Calculations on SiC3O8 [C2] with GGA-PBEsol yield an average electronic part of the relative permittivity of 2.719 and a polarization-averaged long-wavelength refractive index of 1.649.
Calculations on Sr2Bi2S5 [C2/m] with r²SCAN yield an average electronic part of the relative permittivity of 8.267 and a polarization-averaged long-wavelength refractive index of 2.875.
Calculations on Tl3InH4S4 [P1, #1] with r2SCAN+D3(BJ) (remark: doubtful) yield an average electronic part of the relative permittivity of 5.335 and a polarization-averaged long-wavelength refractive index of 2.310.
With GGA-PBEsol, we obtain for Sr2CaP2O8 [R-3m, #166] an average electronic part of the relative permittivity of 3.217, a polarization-averaged long-wavelength refractive index of 1.794 and a birefringence (ne − no) of 0.016.
With GGA-PBEsol, we obtain for SrNiTeO6 [P312, #149] (remark: doubtful) an average electronic part of the relative permittivity of 5.581 and a polarization-averaged long-wavelength refractive index of 2.362.
Calculations on BeAl2Te3Se [P1, #1] with GGA-PBEsol yield an average electronic part of the relative permittivity of 8.002 and a polarization-averaged long-wavelength refractive index of 2.829.
Experimentally, unstrained AgAlSe2 (chalcopyrite, I-42d) has a refractive index of 2.47. With GGA-PBEsol, we obtain for chalcopyrite silver aluminum selenide [I-42d, #122] (under uniaxial strain of +2% in the [001] direction, other dimensions fixed) (remark: doubtful) an average electronic part of the relative permittivity of 7.421 and a polarization-averaged long-wavelength refractive index of 2.724.
Calculations on CsKRb2Li4Te4 [I4mm, #107] (-0.75% biaxial strain parallel to (001)) with HLE16 yield an average electronic part of the relative permittivity of 3.562, a polarization-averaged long-wavelength refractive index of 1.887 and a birefringence (ne − no) of -0.074.
In experiments on unstrained CdS (P63mc), the electronic permittivity is 5.27 (298 K). In experiments on unstrained CdS (hexagonal, 6mm, P63mc), the refractive index is 2.48 (at 630 nm, uniaxial). With GGA-PBEsol, we obtain for wurtzite CdS [P63mc] (+2% uniaxial strain along [0001]) (remark: doubtful) an average electronic part of the relative permittivity of 6.299 and a polarization-averaged long-wavelength refractive index of 2.510.
With GGA-PBEsol, we obtain for Cs2LiSb [F-43m, #216] (remark: doubtful) an average electronic part of the relative permittivity of 8.896 and a polarization-averaged long-wavelength refractive index of 2.983.
Calculations on Cs2KTlF4 [Cm] with GGA-PBEsol yield an average electronic part of the relative permittivity of 2.648 and a polarization-averaged long-wavelength refractive index of 1.627.
With GGA-PBEsol, we obtain for magnesium ditelluride [Pnnm, #58] (remark: doubtful) an average electronic part of the relative permittivity of 11.07 and a polarization-averaged long-wavelength refractive index of 3.327.
With r²SCAN, we obtain for K2AgSbO4 [I-4, #82] (-1% biaxial strain parallel to (001)) (remark: doubtful) an average electronic part of the relative permittivity of 3.314 and a polarization-averaged long-wavelength refractive index of 1.820.
Experiment gives unstrained ZnWO4 (P2/c) a refractive index of 2.19 (single crystal, at 633 nm). Calculations on ZnWO4 [P2/c] (+2.4% uniaxial strain along [001], other dimensions held) with r2SCAN+D3(BJ) yield an average electronic part of the relative permittivity of 4.882 and a polarization-averaged long-wavelength refractive index of 2.209.
With PBEsol+U, we obtain for LiNbO3-type zinc metatitanate [R3c, #161] an average electronic part of the relative permittivity of 5.464, a polarization-averaged long-wavelength refractive index of 2.337 and a birefringence (ne − no) of -0.114.
With AK13, we obtain for CsY2H7 [Cmmm, #65] an average electronic part of the relative permittivity of 2.855 and a polarization-averaged long-wavelength refractive index of 1.690.
With r²SCAN, we obtain for Zn4Se2STe [I-42m, #121] an average electronic part of the relative permittivity of 6.586 and a polarization-averaged long-wavelength refractive index of 2.566.
With r²SCAN, we obtain for KCuC2 [C2/m] an average electronic part of the relative permittivity of 3.794 and a polarization-averaged long-wavelength refractive index of 1.948.
With LDA, we obtain for BaPb3O4 [I4mm, #107] (ε_[100] = +1.5%, uniaxial) an average electronic part of the relative permittivity of 5.987 and a polarization-averaged long-wavelength refractive index of 2.447.
Calculations on HgBr3 [C2] with EV93 yield an average electronic part of the relative permittivity of 4.022 and a polarization-averaged long-wavelength refractive index of 2.005.
Calculations on ordered MgTe0.75Se0.25 [Pm-3m, #221] with r²SCAN (remark: doubtful) yield an average electronic part of the relative permittivity of 7.073 and a polarization-averaged long-wavelength refractive index of 2.659.
With r²SCAN, we obtain for Cd2MgHg2ZnS6 [Cm, #8] (remark: doubtful) an average electronic part of the relative permittivity of 5.928 and a polarization-averaged long-wavelength refractive index of 2.435.
With r2SCAN+D3(BJ), we obtain for Cs2BaCa2Se4 [C2/m, #12] an average electronic part of the relative permittivity of 3.749 and a polarization-averaged long-wavelength refractive index of 1.936.
Calculations on SrBi2In2O7 [R32] with AM05 yield an average electronic part of the relative permittivity of 3.888, a polarization-averaged long-wavelength refractive index of 1.972 and a birefringence (ne − no) of -0.169.
Calculations on Sr2CuInO3S [P4/nmm, #129] with r2SCAN+D3(BJ)-ATM (remark: doubtful) yield an average electronic part of the relative permittivity of 4.915 and a polarization-averaged long-wavelength refractive index of 2.217.
Calculations on Rb2TlI3 [Immm, #71] with GGA-PBEsol yield an average electronic part of the relative permittivity of 3.707 and a polarization-averaged long-wavelength refractive index of 1.925.
With GGA-PBEsol, we obtain for lead sesquioxide [P21/c, #14] (P = 8 GPa) (remark: doubtful) an average electronic part of the relative permittivity of 7.871 and a polarization-averaged long-wavelength refractive index of 2.805.
With GGA-PBEsol, we obtain for CsRbSrCaAs2 [Pmm2] (remark: doubtful) an average electronic part of the relative permittivity of 6.218 and a polarization-averaged long-wavelength refractive index of 2.494.
With GGA-PBEsol, we obtain for LiHg2BSe4 [I-4, #82] (-1.5% biaxial strain parallel to (001)) (remark: doubtful) an average electronic part of the relative permittivity of 9.493 and a polarization-averaged long-wavelength refractive index of 3.081.
With GGA-PBEsol, we obtain for LiCu2PSe4 [I-42m, #121] (remark: doubtful) an average electronic part of the relative permittivity of 10.66 and a polarization-averaged long-wavelength refractive index of 3.265.
Calculations on ZnCdSi2Ge2O10 [C2] with GGA-PBEsol yield an average electronic part of the relative permittivity of 3.814 and a polarization-averaged long-wavelength refractive index of 1.953.
Calculations on Ti4Pt4Ge3Si [Pmm2, #25] with GGA-PBEsol (remark: doubtful) yield an average electronic part of the relative permittivity of 18.87, an average lattice thermal conductivity at 300 K of 24.00 W/m-K, an orientation-averaged phonon thermal conductivity at 300 K for isotopically pure material of 24.47 W/m-K and a polarization-averaged long-wavelength refractive index of 4.344.